Task: estimate the r2SCAN and HSE06 result for double perovskite RuTmSr2O6.
Answer: ion-clamped dielectric constant 4.82, phonon contribution to the static permittivity 16.9, refractive index n 2.19, double refraction 0.017, optical reflectivity at photon energies below Eg 0.140 and high-frequency polarizability α∞ 17.9 Å³ per formula unit

Q: What does DFT-HSE06 give for MgSb2O4 (P42/mbc, No. 135)?
A: The ion-clamped dielectric constant is 4.04, the refractive index n is 2.01, the double refraction is 0.085, the optical reflectivity at photon energies below Eg is 0.113 and the high-frequency polarizability α∞ is 13.0 Å³ per formula unit.

Q: What does r2SCAN and HSE06 give for Cu3As2O8 (P-1, No. 2)?
A: The ion-clamped dielectric constant is 3.58, the phonon contribution to the static permittivity is 3.81, the refractive index n is 1.89, the double refraction is 0.184, the optical reflectivity at photon energies below Eg is 0.095 and the high-frequency polarizability α∞ is 17.0 Å³ per formula unit.
When Cu3As2O8 (lammerite, P21/c) is measured, the refractive index is 1.9 (at 589 nm).

Q: What does DFT-r2SCAN give for SnSm2S5 (Pbam, No. 55)?
A: The ion-clamped dielectric constant is 9.14, the phonon contribution to the static permittivity is 11.4, the refractive index n is 3.02, the double refraction is 0.088, the optical reflectivity at photon energies below Eg is 0.253 and the high-frequency polarizability α∞ is 30.2 Å³ per formula unit.